Crystal	Space group	System	Functional	Remark	Result
Hf2Ge	I4/mcm	-	TASK	-	N(E) within ~0.2 eV of E_F 0.276 states/eV per atom
Sr4AlRuO8	Cmmm	(101) surface, ending in Sr4AlRuO8 over Sr4AlRuO8, from the bulk band edges	r2SCAN meta-GGA	-	CBM depth below vacuum 2.99 eV
Ga2IrO6	P312, #149	(11-22)-oriented surface	r2SCAN meta-GGA	-	surface energy per unit area 1.09 J/m²
La5Ag2C2	Pbam	-	r2SCAN meta-GGA	-	magnetization 0.041 T; Fermi-level spin polarization 6 %
Sc3HfFe8	R3m, #160	-	r2SCAN meta-GGA	metallic, and in good metals electrons carry most of the heat	Pugh's ratio B/G 1.76; longitudinal sound velocity 5.77 km s⁻¹; sound velocity v_T (shear mode) 3.28 km s⁻¹; v_m 3.65 km s⁻¹; Debye temperature 445 K; minimal lattice thermal conductivity (k_min) 1.2 W/mK
LaAgSb2	P4/nmm, #129	-	r2SCAN+SOC	The undoped crystal's own electrons and holes change the coefficient by 10 μV/K or more up to 10²¹ per cm³ at 300 K, up to 10²¹ at 600 K and up to 10²¹ at 900 K, and the second set's often at heavier doping and lower temperature too. Those values, of which some even have their sign reversed, hang on the overlap, and on giving electrons and holes the same relaxation time. r2SCAN can close a real gap	intrinsic carrier density at 300 K 8.8e+20 per cm³; intrinsic carrier density at 600 K 9.2e+20 per cm³; intrinsic carrier density at 900 K 9.9e+20 per cm³
PaHfSe4	C2/m	-	r2SCAN+rVV10	-	energy above hull (E_hull) 80 meV per atom; cohesive energy E_c 5.57 eV atom⁻¹; volumetric mass density 7.08 g cm⁻³; DFT+SOC formation energy -1.512 eV atom⁻¹
In5BN5As	Cm, #8	-	DFT (PBEsol)	-	N(E) within ~0.4 eV of E_F 0.089 states/eV per atom
BiGaO3	Pcca, #54	-	r2SCAN meta-GGA	-	elongation of the crystal's equilibrium form 1.1; degree of flatness of the equilibrium particle shape 1.03; proportion of the equilibrium particle surface occupied by the dominant facet type 26 %; ⟨γ⟩_Wulff 0.65 J/m²; 5 nm particle formation energy -1.610 eV atom⁻¹; sphericity of the equilibrium crystal shape 0.89
Mg2Ir2Ga	P4/mbm, #127	-	r2SCAN meta-GGA	-	V_zz at the Mg nucleus 2.60 ×10²¹ V/m²; asymmetry parameter of the electric field gradient at Mg 0.56; absolute value of the nuclear quadrupole coupling constant of magnesium 12.5 MHz; highest Mg NQR frequency 3.56 MHz; V_zz at the Ga nucleus 18.7 ×10²¹ V/m²; asymmetry parameter of the electric field gradient at Ga 0.00
Zr6RhBi	Pm-3, #200	-	r2SCAN meta-GGA	-	theoretical bandgap 0.00 eV
Zn3In2Se6	R3	+1.5% uniaxial strain along [11-20]	HSE06 hybrid DFT	-	avg. transverse strain ε_T -0.421 %
Ac3Al2RhO9	P-3m1, #164	-	r2SCAN meta-GGA	-	electron effective mass 1.30 m₀
MnGaSi	I4/mmm, #139	biaxially strained by -1% in the (001) plane	HISS	-	N(E) within ~0.2 eV of E_F 0.166 states/eV per atom; strain energy 3.188 meV per atom; average in-plane normal stress (+ tensile, − compressive) -3.982 GPa
Rb2NaYbBr6	Fm-3m, #225	-	r2SCAN+rVV10	-	mean atomic volume 33.9 Å^3/atom
AcIr3Ga2	P6/mmm	-	r2SCAN meta-GGA	-	mean atomic volume 18.1 Å^3/atom